Within r2SCAN+rVV10, Na2AgMgBr5 (No. 36) is found to have a conventional cell volume of 953.6 Å³ and a number of formula units Z of 4. Within r2SCAN+U, Na2NpPuCl8 (No. 10) is found to have a conventional cell volume (12 atoms) of 352.4 Å³ and a volume per atom of 29.37 Å³. MoNSeO7 (No. 1) was studied in r2SCAN+rVV10, where its conventional cell volume equals 294.4 Å³ and its number of formula units Z equals 2. Within r2SCAN, CuAl2-type CuIn2 (I4/mcm) is found to have a conventional cell volume (12 atoms) of 233.9 Å³ and a volume per atom of 19.49 Å³. AsOFCl2 (No. 14) was studied in rev-vdW-DF2, where its conventional cell volume (20 atoms) equals 455.1 Å³. Within HSEsol, MgZnSi2As4 (No. 82) is found to have a conventional cell volume of 352.8 Å³ and a number of formula units Z of 2. Within r2SCAN, L10 PtPd is found to have a conventional cell volume of 30.48 Å³ and a number of formula units Z of 1. Within r2SCAN+U, C8H8N2Na2O14U (No. 2) is found to have a conventional cell volume of 365.8 Å³ and a number of formula units Z of 1.